{"formula": "rhombohedral CrS2", "sg": "R3m", "xc": "rev-vdW-DF2", "unit cell volume (hexagonal axes, Z = 3) [Å³]": 143.7}
{"formula": "FeGeSbO6", "sg": "P-31c", "xc": "r²SCAN+U", "volume of the unit cell (18 atoms) [Å³]": 189.0}
{"formula": "tetragonal Rb3BrI2", "sg": "P4/mmm", "xc": "PET-OMAD-S (machine-learned potential)", "unit-cell volume [Å³]": 232.3, "number of formula units Z": 1, "volume per atom [Å³]": 38.72}
{"formula": "ε-FeSi-type NiSi", "xc": "SevenNet-l3i5 (machine-learned potential)", "unit cell volume (Z = 4) [Å³]": 91.74}
{"formula": "orthorhombic Co4Th7Ge2Si7", "sg": "Cmmm", "xc": "r2SCAN", "unit cell volume [Å³]": 859.6, "number of formula units Z": 2}
{"formula": "monoclinic GeSe2O6", "sg": "P21/c", "xc": "r²SCAN+D4", "unit-cell volume (18 atoms) [Å³]": 249.1, "volume per atom [Å³]": 13.84}
{"formula": "Hg4SeTe3", "sg": "R3m", "xc": "PBEsol", "volume of the unit cell (hexagonal axes, 24 atoms) [Å³]": 796.5}
{"formula": "cubic AlCs2AgF6", "sg": "Fm-3m", "xc": "HSE06", "volume of the unit cell (Z = 4) [Å³]": 676.2}
{"formula": "cubic Pt", "sg": "Fm-3m", "xc": "r2SCAN", "unit-cell volume [Å³]": 61.34, "number of atoms in the cell": 4}
{"formula": "trigonal Ba6SbP5", "sg": "P31m", "xc": "HSE06", "cell volume V [Å³]": 419.2, "number of formula units Z": 1}
{"formula": "orthorhombic Ga6AsSb5", "sg": "Pmm2", "xc": "r2SCAN", "volume of the unit cell [Å³]": 333.0, "number of formula units Z": 1}
{"formula": "NbMoIr6", "sg": "P-6m2", "xc": "r2SCAN", "volume of the conventional unit cell (Z = 1) [Å³]": 117.3, "volume per atom [Å³]": 14.66}